{"formula": "ZrGeO4", "sg": "I4_1/amd, No. 141", "case": "+0.5% equibiaxial strain in (001)", "xc": "DFT (PBEsol)", "lowest optical phonon at the zone centre (negative if imaginary) [cm⁻¹]": 106.4, "mean lattice thermal conductivity at 300 K [W/(m K)]": 13.46, "lattice thermal conductivity across the c axis at 300 K [W/(m K)]": 12.38, "lattice thermal conductivity along the c axis at 300 K [W/(m K)]": 15.62, "mean lattice thermal conductivity at 300 K with a single isotope of each element [W/(m K)]": 13.67}
{"formula": "InGaAlN3", "sg": "P3m1, No. 156", "xc": "DFT-LDA", "remark": "doubtful", "hole mass (harmonic mean over directions) [m_e]": 0.430}
{"formula": "InAs0.5625P0.4375/InAs0.0625P0.9375 on InAs0.0625P0.9375(001)", "xc": "HSE06 + SOC", "electron barrier from the first layer into the second [eV]": 0.231, "hole barrier from the first layer into the second [eV]": 0.309, "computed first layer's gap [eV]": 0.765, "computed second layer's gap [eV]": 1.305}
{"formula": "PdTeI", "sg": "P42/mmc", "xc": "hybrid DFT (HSE06)", "computed band gap with spin-orbit coupling [eV]": 0.00}